DFT results

crystal; space group; theory; remark; result
MnZn13; C2/m; SevenNet-l3i5 (machine-learned potential); -; unit-cell volume (28 atoms) 419.1 Å³
Cu₂VO₃(PO₄); Cm, no. 8; r²SCAN+U+rVV10; -; "unit-cell volume 245.7 Å³; number of atoms in the cell 22"
Tl₃BO₃; P6₃/m, no. 176; r2SCAN; -; "unit-cell volume (Z = 2) 281.0 Å³; volume per atom 20.07 Å³"
NiTiO₃; R32, no. 155; r2SCAN; not the ground state; "unit-cell volume (hexagonal axes) 599.0 Å³; number of atoms in the cell 60"
Pd₂Te₃; R-3, no. 148; r2SCAN; -; "unit-cell volume (hexagonal axes) 735.2 Å³; number of atoms in the cell 30"
InAl₃AsSb₃; Pm, no. 6; r2SCAN; -; "unit-cell volume 232.6 Å³; number of formula units Z 1; volume per atom 29.08 Å³"
AlB₂N₂P; P3m1, no. 156; PBE; -; "unit-cell volume 58.62 Å³; number of atoms in the cell 6"
Ag₂CdGeS₃Se; Cm, no. 8; PBEsol; -; "unit-cell volume (Z = 2) 368.7 Å³; volume per atom 23.04 Å³"
GaAlAsP; P3m1, no. 156; r2SCAN; -; "unit-cell volume 86.24 Å³; number of formula units Z 1"
MgAg₁₂Zn₆; R-3, no. 148; r2SCAN; -; unit-cell volume (hexagonal axes, 57 atoms) 927.4 Å³
MgZnSe₂; I-42d, no. 122; PBEsol+D3; -; unit-cell volume (16 atoms) 378.7 Å³
NiPd₇Cu₄Sn₄; P-43m, no. 215; MACE-MPA-0 (machine-learned potential); -; unit-cell volume (Z = 1) 247.9 Å³
CrB-type VB; -; PBEsol; -; unit-cell volume (Z = 4) 70.92 Å³
Ag3ZrF8; Pm-3m; r2SCAN; -; "unit-cell volume 161.6 Å³; number of atoms in the cell 12"
TbPdC₂; Amm2, no. 38; PBEsol; -; "unit-cell volume 107.3 Å³; number of formula units Z 2"
CSi₄; R-3m, no. 166; PET-OMAD-S (machine-learned potential); -; "unit-cell volume (hexagonal axes, 30 atoms) 472.8 Å³; volume per atom 15.76 Å³"
Mg₂YSbO₆; R-3, no. 148; SevenNet-l3i5 (machine-learned potential); -; "unit-cell volume (hexagonal axes) 386.8 Å³; number of atoms in the cell 30; volume per atom 12.89 Å³"
Ag₂Zn₃; R-3m, no. 166; MS-B86bl; -; "unit-cell volume (hexagonal axes) 229.1 Å³; number of atoms in the cell 15; volume per atom 15.27 Å³"
Sr2TiNbO6; P4/mmm; PBE; -; unit-cell volume (Z = 1) 128.4 Å³
ZnPt; Pm-3m, no. 221; LDA; -; "unit-cell volume (Z = 1) 27.07 Å³; volume per atom 13.53 Å³"
InB₆P₇; Fmm2, no. 42; PBE+D3(BJ); -; "unit-cell volume 937.1 Å³; number of atoms in the cell 56"
Hf₃ZnAl₃Si₂; P-62m, no. 189; PET-OMat-S (machine-learned potential); -; unit-cell volume (Z = 1) 150.4 Å³
AlGa₂PAs₂; C2/m, no. 12; PBEsol; -; "unit-cell volume (Z = 2) 213.5 Å³; volume per atom 17.79 Å³"
HfMoSi; Ima2, no. 46; OFR2; -; unit-cell volume (Z = 4) 192.8 Å³